With r²SCAN+D3(BJ), we obtain for monoclinic LiHgBr3 (#12) (biaxially strained by +0.5% in the (001) plane) a calculated Eg of 2.3 eV.

Calculations on PdNi3Si4 (Amm2) (-1% biaxial strain in the (100) plane) with optPBE-vdW yield a volume per atom of 13 A^3/atom.

With r²SCAN+rVV10, we obtain for monoclinic C7H10CuF6NS2 (#15) a formation energy relative to the convex hull of 305 meV per atom, an atomization energy per atom of 4.21 eV per atom and a theoretical density of 2.02 g/cm³.

With r²SCAN with HSE06 band edges, we obtain for a sulfur vacancy defect in tetragonal Zn4BeS5 (#119) (Wyckoff position 2c at (0, 0.5, 0.25), growth conditions giving the defect its lowest formation energy) a formation energy with the Fermi level at midgap of 1.93 eV.

With r2SCAN meta-GGA, we obtain for BaSn5 (P6/mmm) a calculated band gap with SOC of 0.00 eV. As measured, it has a band gap of 0 eV (hP6-BaSn5 type, a metal, no gap).

With r²SCAN+SOC, we obtain for orthorhombic AgGa(SeO3)2 (#62) a valence-band spin splitting Δv of 0.00 meV, a linear spin-splitting coefficient for holes of 0.00 eV Å, a conduction-band spin splitting of 0.00 meV and a conduction band spin splitting parameter αc of 0.00 eV Å.

With r²SCAN+U+rVV10, we obtain for rhombohedral SrMn3I8 (#166) a formation energy relative to the convex hull of 37 meV per atom, a theoretical density of 4.75 g/cm³ and a ΔEf with SOC of -1.067 eV per atom.

With r2SCAN meta-GGA, we obtain for the (110) surface plane of monoclinic Sr3B2S6 (#15) (outermost layer Sr, subsurface S) a change in distance of the outermost Sr atoms from the slab midplane on relaxation of -0.34 Å.

Calculations on rhombohedral VZrCN (#160) with PET-OMat-S (machine-learned potential) yield a lowest ω_opt(Γ) (< 0 if imaginary) of 143.8 1/cm.

Calculations on Sc2Co3Al9 (Cmcm) with r2SCAN meta-GGA yield an electric field gradient (EFG) Vzz at scandium nuclei of 0.53 ×10²¹ V/m², a Sc-site field-gradient asymmetry parameter of 0.90, a magnitude of the Sc quadrupole coupling constant of 2.80 MHz and a highest nuclear quadrupole resonance frequency of scandium of 0.548 MHz.

Calculations on monoclinic NaOH·4H2O (#5) with r²SCAN+rVV10 yield an electric field gradient (EFG) Vzz at sodium nuclei of -0.88 ×10²¹ V/m², a Na-site field-gradient asymmetry parameter of 0.47, a magnitude of the Na quadrupole coupling constant of 2.21 MHz and a highest nuclear quadrupole resonance frequency of sodium of 1.15 MHz.

With r²SCAN with HSE06 band edges, we obtain for TaPd3 on 6H-SiC(0001) (remark: this method failed its lab check) an n-type Schottky barrier height of 1.39 eV and a p-type Schottky barrier height of 1.52 eV.

With WC, we obtain for tetragonal Sc2NbGaC (#123) a volume per atom of 17 A^3/atom.

Calculations on the (001) surface plane of monoclinic RbPO3 (#14) (12.0 Å thick film) with r2SCAN meta-GGA yield a calculated direct gap Eg,dir of 5.808 eV.

With MACE-MPA-0 (machine-learned potential), we obtain for tetragonal PbZn4Te5 (#139) a lowest ω_opt(Γ) (< 0 if imaginary) of -80.22 1/cm.

Calculations on orthorhombic TiTaMoC3 (#63) with r2SCAN meta-GGA yield a theoretical density of 9.57 g/cm³, an energy relative to competing phases of 21 meV per atom, an atomization energy per atom of 7.50 eV per atom and a Fermi-level density of states of 0.10 per eV per atom.

With r²SCAN+SOC, we obtain for CaAgF5 (P-1) a valence-band spin splitting Δv of 0.00 meV, a linear spin-splitting coefficient for holes of 0.00 eV Å, a conduction-band spin splitting of 0.00 meV and a conduction band spin splitting parameter αc of 0.00 eV Å.

Calculations on KMn3O6 (Cmcm) with r²SCAN+U+rVV10 yield a shear modulus of elasticity of 37 GPa and an elastic modulus of 93 GPa.

Calculations on cubic Ho4Ir7Ge6 (#229) with r2SCAN meta-GGA yield a mean Ho Bader volume of 14.0 Å3, a mean Ir Bader volume of 19.9 Å3 and a mean Ge Bader volume of 15.6 Å3.

With r2SCAN meta-GGA, we obtain for CsCl-type LuZn an imaginary part of the interband dielectric function at 0.5 eV of 4.2, an imaginary part of the interband dielectric function at 0.75 eV of 6.2, an imaginary part of the interband dielectric function at 1 eV of 9.9, an imaginary part of the interband dielectric function at 1.25 eV of 19, an imaginary part of the interband dielectric function at 1.5 eV of 19 and an imaginary part of the interband dielectric function at 2 eV of 18.

With HSE06 hybrid DFT, we obtain for CuNiRhS4 (Imma) a calculated Eg of 0.1 eV.

Calculations on orthorhombic YPtGa (#62) with r2SCAN meta-GGA yield a square root of the per-axis mean-square displacement (MSD) of Y at 0 K of 0.040 Å, a square root of the per-axis mean-square displacement (MSD) of Pt at 0 K of 0.033 Å and a square root of the per-axis mean-square displacement (MSD) of Ga at 0 K of 0.043 Å.

With r2SCAN meta-GGA, we obtain for monoclinic Y6NiSe5 (#12) an imaginary part of the interband dielectric function at 3 eV of 5.0 and an imaginary part of the interband dielectric function at 5 eV of 7.0.

With r2SCAN meta-GGA, we obtain for cubic Mg8Rh4B (#227) a F_vib including zero-point energy at 50 K of 39 meV per atom, a F_vib including zero-point energy at 100 K of 36 meV per atom, a F_vib including zero-point energy at 200 K of 20 meV per atom, a F_vib including zero-point energy at 298 K of -6 meV per atom, a F_vib including zero-point energy at 600 K of -127 meV per atom and a F_vib including zero-point energy at 1000 K of -345 meV per atom.

With r²SCAN+rVV10 and r²SCAN, we obtain for monoclinic MoO(P2O7) (#12) an αe of 3.21, an electron polaron binding energy of 289 meV, a Fröhlich polaron coupling constant for holes of 7.45 and a mean LO phonon frequency ωLO of 87 meV.

Calculations on monoclinic SrCoO3 (#12) with r2SCAN meta-GGA yield a theoretical density of 5.64 g/cm³, an energy relative to competing phases of 26 meV per atom and an atomization energy per atom of 5.02 eV per atom. Measurements on SrCoO3 (perovskite, Pm-3m) find a density of 5.605 g/cm³ (from unit-cell volume).

With r²SCAN+U, we obtain for Ti2VO4 (C2/c) an E_form of -2.8 eV per atom.

Calculations on tetragonal BaMg4Si3 (#123) with r2SCAN meta-GGA yield a square root of the c-axis mean-square displacement (MSD) of Ba at 298 K of 0.099 Å, a 298 K rms displacement ⟨u_⊥c²⟩^(1/2) of barium atoms of 0.088 Å, a square root of the c-axis mean-square displacement (MSD) of Mg at 298 K of 0.094 Å, a 298 K rms displacement ⟨u_⊥c²⟩^(1/2) of magnesium atoms of 0.098 Å, a square root of the c-axis mean-square displacement (MSD) of Si at 298 K of 0.082 Å and a 298 K rms displacement ⟨u_⊥c²⟩^(1/2) of silicon atoms of 0.087 Å.

Calculations on PbZn4S5 (I4/mmm) with r2SCAN meta-GGA yield a volume per atom of 19 A^3/atom.

Calculations on tetragonal Sc5Ni2RhIn2 (#127) with r2SCAN meta-GGA yield an electric field gradient (EFG) Vzz at indium nuclei of -5.12 ×10²¹ V/m², an In-site field-gradient asymmetry parameter of 0.51, a magnitude of the In quadrupole coupling constant of 95.7 MHz and a highest nuclear quadrupole resonance frequency of indium of 15.6 MHz.

Calculations on orthorhombic Ti2Rh5Ge (#55) with r2SCAN meta-GGA yield a C44 of 136 GPa, a C55 of 141 GPa and a C66 of 79.2 GPa.

Calculations on the (10-11) surface plane of hexagonal BaNi9P5 (#194) (outermost layer Ni, subsurface 2 Ni and, on the other side, outermost layer P, subsurface Ni) with r2SCAN meta-GGA yield an average surface energy of 1.51 J/m² and a mean surface stress (fxx + fyy)/2 (tension positive) of 0.6 N/m.